Simulation summary

Calculations on Ag2HgSiSe4 (I-4) with HSE06+D3 yield a unit cell volume of 396.6 Å³ and a number of atoms in the cell of 16.
With PET-OMat-S (machine-learned potential), we obtain for Ni₄AgSe₈ (No. 216) a conventional cell volume (52 atoms) of 1077 Å³.
Calculations on ZnTeO₄ (No. 109) with r2SCAN+rVV10 yield a conventional cell volume of 265.7 Å³ and a number of atoms in the cell of 24.
Calculations on TaW₂Re₄ (No. 107) with DFT (r2SCAN) yield a unit cell volume of 218.1 Å³ and a number of atoms in the cell of 14.